Computed values

Task: estimate the r²SCAN result for LiPuSe2 (R-3m).
Answer: hull distance 0.0 meV atom⁻¹, cohesion energy 4.23 eV per atom, calculated density 6.93 g/cm3 and formation enthalpy with spin-orbit coupling -1.740 eV per atom

Task: estimate the r²SCAN result for Sc(TeO3)F (Pnna) (at 300 K).
Answer: lattice thermal conductivity κL of an individual 100 nm crystallite along the a axis 2.4 W/m·K, lattice thermal conductivity κL of an individual 100 nm crystallite along the b axis 1.5 W/m·K and lattice thermal conductivity along the c axis within a single 100 nm grain 2.5 W/m·K

Task: estimate the r²SCAN+U result for Mn2Fe3WP6O24 (R3).
Answer: V/N 12.5 Å^3/atom

Task: estimate the r²SCAN result for AgMg3Sc4 (P4/mmm).
Answer: shear modulus μ 31.0 GPa, Young's modulus (Y) 78.9 GPa, ν 0.27, calculated density 3.35 g/cm3, bulk modulus −V(∂P/∂V) 57.7 GPa and universal anisotropy 2.9

Q: What does r²SCAN give for CoCaAs (P4/nmm)?
A: The hull distance is 163 meV atom⁻¹, the cohesion energy is 3.92 eV per atom and the calculated density is 5.08 g/cm3.

Q: What does r²SCAN give for NiCdMg3Ca2S7 (R-3m)?
A: The net spin moment is 0.00 Bohr magnetons per atom.

Q: What does r²SCAN give for MoNa4O5 (P-1)?
A: The calculated lowest direct bandgap is 3.30 eV.

Task: estimate the r²SCAN+U result for NiMg2O3 (C2/m).
Answer: shear modulus μ 126 GPa, Young's modulus (Y) 307 GPa, ν 0.22, calculated density 4.66 g/cm3, bulk modulus −V(∂P/∂V) 181 GPa and universal anisotropy 0.02